Task: estimate the r2SCAN+rVV10 result for rhombohedral germanium monoselenide.
Answer: density 5.48 g/cm³, energy above competing phases 54 meV/atom and cohesive energy 3.56 eV/atom
As measured, GeSe (Pnma) has a density of 5.6 g/cm³ and a cohesive energy of 642 kJ/mol (heats of formation).

Task: estimate the r2SCAN+rVV10 result for S1 Sc2 Te2 (space group No. 73).
Answer: density 4.58 g/cm³, energy above competing phases 130 meV/atom and cohesive energy 4.87 eV/atom

Q: What does r2SCAN give for intermetallic MgGaAl (space group No. 74)?
A: The density is 3.685 g/cm³, the mean distance to the nearest neighbour is 2.814 Å, the lattice constant a is 5.379 Å, the lattice constant b is 5.402 Å, the lattice constant c is 7.506 Å and the mean distance from the Ga site to its 6 nearest neighbours is 2.684 Å.

Q: What does r2SCAN+rVV10 give for glassy Ga₂₃Ge₂₁As₂₃Se₃₃ (at.%) (remark: a learned potential made the glass)?
A: The density is 4.940 g/cm³, the Young's modulus is 44.357 GPa, the mean coordination is 3.327, the mean bond length is 2.468 Å and the formation energy is -0.234 eV/atom.

Task: estimate the HSE06 result for Ba₃MgTa₂Se₉ (barium magnesium tantalum selenide) (space group No. 164).
Answer: density 6.131 g/cm³, mean distance to the nearest neighbour 2.719 Å, lattice constant a 7.236 Å, lattice constant c 9.011 Å and mean distance from the Se site to its 2 nearest neighbours 2.576 Å

Q: What does r2SCAN give for NiPt₃H₂ (nickel platinum hydride) (space group No. 166)?
A: The density is 17.50 g/cm³, the energy above competing phases is 163 meV/atom, the cohesive energy is 4.30 eV/atom and the states at Fermi level is 0.84 per eV per atom.

Q: What does r2SCAN give for dizirconium carbide (Zr₂C) (space group No. 164)?
A: The density is 6.18 g/cm³, the cohesive energy is 7.03 eV/atom and the states at Fermi level is 0.495 per eV per atom.

Task: estimate the r2SCAN result for intermetallic HgPb (space group No. 194).
Answer: density 12.02 g/cm³, cohesive energy 1.60 eV/atom and states at Fermi level 0.43 per eV per atom

Task: estimate the r2SCAN+rVV10 result for Cu1 N3 Si2 (space group No. 36).
Answer: density 4.28 g/cm³ and cohesive energy 5.62 eV/atom

Q: What does r2SCAN give for Os3Te8 (space group R-3)?
A: The density is 9.60 g/cm³, the energy above competing phases is 89 meV/atom, the cohesive energy is 3.90 eV/atom and the states at Fermi level is 0.53 per eV per atom.

Q: What does r2SCAN+rVV10 give for glassy Ge₃₂Te₄₀Se₂₈ (at.%) (remark: a learned potential made the glass)?
A: The density is 4.926 g/cm³, the Young's modulus is 18.619 GPa, the mean coordination is 2.657, the mean bond length is 2.547 Å and the formation energy is -0.046 eV/atom.

Task: estimate the r2SCAN+rVV10 result for Bi2PdHfO6 (space group P21/c).
Answer: density 9.39 g/cm³, energy above competing phases 23 meV/atom and cohesive energy 5.27 eV/atom

Task: estimate the r2SCAN result for Ca3SnS4 (space group Pm-3m).
Answer: density 3.25 g/cm³, energy above competing phases 26 meV/atom and cohesive energy 4.61 eV/atom

Task: estimate the r2SCAN+rVV10 result for glassy (ZnO)₀.₇₆(HfO₂)₀.₁₉₈(In₂O₃)₀.₀₄₂ (remark: a learned potential made the glass).
Answer: density 6.61 g/cm³

Task: estimate the r2SCAN result for Ni₇GaAs₂ (nickel gallium arsenide) (space group No. 139).
Answer: density 8.50 g/cm³, energy above competing phases 23 meV/atom, cohesive energy 4.37 eV/atom and states at Fermi level 0.35 per eV per atom

Task: estimate the r2SCAN result for Ga2 In1 P2 Sb1 (space group No. 44).
Answer: density 4.940 g/cm³, mean distance to the nearest neighbour 2.444 Å, lattice constant a 4.079 Å, lattice constant b 12.41 Å, lattice constant c 5.817 Å and mean distance from P to its 4 nearest neighbours 2.443 Å